First-principles data

La2PdSi3 in P6/mmm; r²SCAN; ΔE_hull 0.0 meV/atom; cohesive energy E_c 5.31 eV atom⁻¹; density of states at the Fermi level 0.52 per eV per atom; band-structure Sommerfeld coefficient γ_band 7.38 mJ/(mol K²); ρ_calc 5.88 g/cm³
Bi2Cu2InO4Se2 in I4/mmm; r2SCAN+rVV10; ΔE_hull 1 meV/atom; cohesive energy E_c 4.04 eV atom⁻¹; density of states at the Fermi level 0.19 per eV per atom; band-structure Sommerfeld coefficient γ_band 5.0 mJ/(mol K²); ρ_calc 8.24 g/cm³; formation energy per atom including spin-orbit coupling -0.982 eV atom⁻¹